DFT results

When TbNi2P2 [I4/mmm, No. 139] is calculated with PBEsol, quasi-harmonic to first order, at constant pressure, with the electrons' part, if any, the heat capacity at constant pressure at 300 K by PBEsol is 115.5 J/(mol K).
When PrRu2B2 [Fddd, No. 70] is calculated with PBEsol, quasi-harmonic to first order, at constant pressure, the heat capacity at constant pressure at 300 K by PBEsol is 103.5 J/(mol K).
When Tl2Ba2O3 [I2_13, No. 199] is calculated with PBEsol, quasi-harmonic to first order, at constant pressure, with the electrons' part, if any, the heat capacity at constant pressure at 300 K by PBEsol is 169.4 J/(mol K).
We ran PBEsol, quasi-harmonic to first order, at constant pressure, with the electrons' part, if any on PrPdP [P6_3/mmc, No. 194] and found that its heat capacity at constant pressure at 300 K by PBEsol is 72.3 J/(mol K).
When RbKMgF4 [I4mm] is calculated with PBEsol, quasi-harmonic to first order, at constant pressure, with the electrons' part, if any, the heat capacity at constant pressure at 300 K by PBEsol is 162.4 J/(mol K).
We ran PBEsol, quasi-harmonic to first order, at constant pressure, with the electrons' part, if any on Li4PdHg2Cd [I4/mmm, No. 139] and found that its heat capacity at constant pressure at 300 K by PBEsol is 195.2 J/(mol K).
We ran PBEsol, quasi-harmonic to first order, at constant pressure, with the electrons' part, if any on Hg3Tl [Pm-3m, No. 221] and found that its heat capacity at constant pressure at 300 K by PBEsol is 111.6 J/(mol K).
We ran PBEsol, quasi-harmonic to first order, at constant pressure, with the electrons' part, if any on EuRu4P12 [Im-3] and found that its heat capacity at constant pressure at 300 K by PBEsol is 367 J/(mol K).
We ran PBEsol, quasi-harmonic to first order, at constant pressure on MgHfH4 [R-3m] and found that its heat capacity at constant pressure at 300 K by PBEsol is 66.6 J/(mol K).
When TiAlSi [Cmcm] is calculated with PBEsol, quasi-harmonic to first order, at constant pressure, with the electrons' part, if any, the heat capacity at constant pressure at 300 K by PBEsol is 67.2 J/(mol K).
When DyTaOs2 [Fm-3m] is calculated with PBEsol, quasi-harmonic to first order, at constant pressure, the heat capacity at constant pressure at 300 K by PBEsol is 97.6 J/(mol K).
When Y2ZrO5 [P2_1/m, No. 11] is calculated with PBEsol, quasi-harmonic to first order, at constant pressure, the heat capacity at constant pressure at 300 K by PBEsol is 160.8 J/(mol K).
We ran PBEsol, quasi-harmonic to first order, at constant pressure, with the electrons' part, if any on NdGaSb2 [C222_1, No. 20] and found that its heat capacity at constant pressure at 300 K by PBEsol is 99.6 J/(mol K).
When AlB2-type scandium diboride (ScB2) [P6/mmm, No. 191] is calculated with PBEsol, quasi-harmonic to first order, at constant pressure, the heat capacity at constant pressure at 300 K by PBEsol is 49.2 J/(mol K).
When La3ScO [Pm-3m] is calculated with PBEsol, quasi-harmonic to first order, at constant pressure, with the electrons' part, if any, the heat capacity at constant pressure at 300 K by PBEsol is 122.5 J/(mol K).
We ran PBEsol, quasi-harmonic to first order, at constant pressure on PmInTe2 [R-3m, No. 166] and found that its heat capacity at constant pressure at 300 K by PBEsol is 101.2 J/(mol K).
We ran PBEsol, quasi-harmonic to first order, at constant pressure, with the electrons' part, if any on Y2Ir5B4 [Fmmm] and found that its heat capacity at constant pressure at 300 K by PBEsol is 232 J/(mol K).
When Zr7B10N2 [R-3m, No. 166] is calculated with PBEsol, quasi-harmonic to first order, at constant pressure, with the electrons' part, if any, the heat capacity at constant pressure at 300 K by PBEsol is 317 J/(mol K).
When MgB2O4 [Ama2] is calculated with PBEsol, quasi-harmonic to first order, at constant pressure, the heat capacity at constant pressure at 300 K by PBEsol is 95.9 J/(mol K).
We ran PBEsol, quasi-harmonic to first order, at constant pressure on CaPb3Te4 [Pm-3m, No. 221] and found that its heat capacity at constant pressure at 300 K by PBEsol is 201.6 J/(mol K).
When Nb5Si3C Nowotny phase is calculated with PBEsol, quasi-harmonic to first order, at constant pressure, with the electrons' part, if any, the heat capacity at constant pressure at 300 K by PBEsol is 195.3 J/(mol K).
We ran PBEsol, quasi-harmonic to first order, at constant pressure, with the electrons' part, if any on Ba2Au3Ge5 [Ibam, No. 72] and found that its heat capacity at constant pressure at 300 K by PBEsol is 253 J/(mol K).
When Zr2SnB2 [R-3m, No. 166] is calculated with PBEsol, quasi-harmonic to first order, at constant pressure, with the electrons' part, if any, the heat capacity at constant pressure at 300 K by PBEsol is 100.0 J/(mol K).
When ZrNbSi [P4/nmm, No. 129] is calculated with PBEsol, quasi-harmonic to first order, at constant pressure, the heat capacity at constant pressure at 300 K by PBEsol is 68.7 J/(mol K).